Calculated properties

According to DFT (r2SCAN), Ba2In (No. 62) has a hull distance of 10 meV/atom, an atomisation energy per atom of 2.59 eV/atom, a Fermi-level density of states of 1.28 per eV per atom, an unenhanced Sommerfeld coefficient γ of 9.03 mJ/(mol K²) and a mass per unit volume of 4.83 g/cm3. According to DFT (r2SCAN), YH3 (No. 225) has a hull distance of 85 meV/atom, an atomisation energy per atom of 3.41 eV/atom, a Fermi-level density of states of 0.07 per eV per atom, an unenhanced Sommerfeld coefficient γ of 0.64 mJ/(mol K²) and a mass per unit volume of 4.45 g/cm3. Experiment gives YH3 (hexagonal, P-3c1) a density of 3.946 g/cm³.